Computed values

| compound | space group | case | functional | remark | result |
|---|---|---|---|---|---|
| silver metaborate | #12 | - | r²SCAN+rVV10 | - | lowest zone-centre optic mode frequency (negative when imaginary) 93.39 1/cm |
| NbRuO<sub>4</sub> | #65 | - | CHGNet 0.3.0 (machine-learned potential) | - | lowest zone-centre optic mode frequency (negative when imaginary) -141.4 1/cm |
| Li2Hg2PSb | R3m | -1% uniaxial strain along [1-100] | PBEsol | - | lowest zone-centre optic mode frequency (negative when imaginary) 28.89 1/cm |
| GaAl2As2Bi | Cm | - | PBEsol | - | lowest zone-centre optic mode frequency (negative when imaginary) 48.72 1/cm; directionally averaged lattice thermal conductivity κ<sub>L</sub> at 300 K 13.47 W m⁻¹ K⁻¹; directionally averaged lattice thermal conductivity at 300 K without isotope scattering 13.53 W m⁻¹ K⁻¹ |
| YCoAl<sub>2</sub> | #63 | under uniaxial strain of +1.5% in the [100] direction, other dimensions fixed | r2SCAN | - | lowest zone-centre optic mode frequency (negative when imaginary) 110.7 1/cm |
| NaRbK<sub>2</sub>OI<sub>2</sub> | #107 | - | SevenNet-l3i5 (machine-learned potential) | - | lowest zone-centre optic mode frequency (negative when imaginary) 19.72 1/cm |
| VPdSb | #216 | at 2.5 gigapascals | MACE-MPA-0 (machine-learned potential) | - | lowest zone-centre optic mode frequency (negative when imaginary) 124.0 1/cm |
| Ca<sub>6</sub>Ge<sub>2</sub>O | #225 | - | PBEsol | - | lowest zone-centre optic mode frequency (negative when imaginary) -71.37 1/cm |
| GaAl2BP4 | R3m | - | r2SCAN | - | lowest zone-centre optic mode frequency (negative when imaginary) 80.60 1/cm |
| beryllium peroxide | #205 | - | r²SCAN+D3(BJ) | - | lowest zone-centre optic mode frequency (negative when imaginary) 365.6 1/cm; ⟨ε<sub>∞</sub>⟩ 3.523; isotropically averaged refractive index n(λ → ∞) 1.877; optical birefringence (extraordinary minus ordinary) 0.000 |
| Sn<sub>6</sub>SiO<sub>8</sub> | #216 | at 5 gigapascals | HISS | - | lowest zone-centre optic mode frequency (negative when imaginary) -95.76 1/cm |
| HfZr3Pd2 | P4mm | at 8 GPa | PBEsol | - | lowest zone-centre optic mode frequency (negative when imaginary) 79.21 1/cm |
| Zn<sub>2</sub>GaAl<sub>3</sub>O<sub>8</sub> | #166 | - | r2SCAN | - | lowest zone-centre optic mode frequency (negative when imaginary) 186.1 1/cm; directionally averaged lattice thermal conductivity κ<sub>L</sub> at 300 K 26.34 W m⁻¹ K⁻¹; lattice thermal conductivity perpendicular to the c axis at 300 K 25.67 W m⁻¹ K⁻¹; lattice thermal conductivity parallel to c (300 K) 27.68 W m⁻¹ K⁻¹; directionally averaged lattice thermal conductivity at 300 K without isotope scattering 26.98 W m⁻¹ K⁻¹ |
| In<sub>3</sub>GaN<sub>2</sub>SbP | #8 | - | r2SCAN | - | lowest zone-centre optic mode frequency (negative when imaginary) 47.41 1/cm |
| MgCdSnS3 | P3m1 | +0.5% biaxial strain in the (11-20) plane | r2SCAN | - | lowest zone-centre optic mode frequency (negative when imaginary) 52.60 1/cm |
| Ca<sub>4</sub>PBr<sub>5</sub> | #12 | - | r2SCAN | - | lowest zone-centre optic mode frequency (negative when imaginary) 45.85 1/cm; ⟨ε<sub>∞</sub>⟩ 3.613; isotropically averaged refractive index n(λ → ∞) 1.901 |
| SnIn<sub>4</sub>S<sub>7</sub> | #164 | - | r²SCAN+rVV10 | - | lowest zone-centre optic mode frequency (negative when imaginary) -85.84 1/cm |
| Mg<sub>2</sub>BeHg<sub>3</sub>Se<sub>3</sub>Te<sub>3</sub> | #8 | - | r2SCAN | - | lowest zone-centre optic mode frequency (negative when imaginary) 26.49 1/cm |
| Sc<sub>2</sub>Co<sub>3</sub>Ga | #166 | under uniaxial strain of +1% in the [1-100] direction, other dimensions fixed | PET-OMat-S (machine-learned potential) | - | lowest zone-centre optic mode frequency (negative when imaginary) 93.92 1/cm |
| CrPt | #123 | - | PBEsol | not the ground state | lowest zone-centre optic mode frequency (negative when imaginary) 174.5 1/cm |
| HfAu<sub>3</sub>S<sub>4</sub> | #215 | - | HSE06 | - | lowest zone-centre optic mode frequency (negative when imaginary) -30.68 1/cm |
| Ag<sub>2</sub>HgGeSe<sub>4</sub> | #121 | - | PBEsol | - | lowest zone-centre optic mode frequency (negative when imaginary) -47.16 1/cm |
| V3Mo | Cmcm | - | PBEsol | - | lowest zone-centre optic mode frequency (negative when imaginary) 181.7 1/cm; e-ph coupling constant 0.766; electron mean free path at 300 K 3.138 nm |
| antiperovskite Sc<sub>3</sub>InN | - | - | LDA | - | lowest zone-centre optic mode frequency (negative when imaginary) 155.3 1/cm |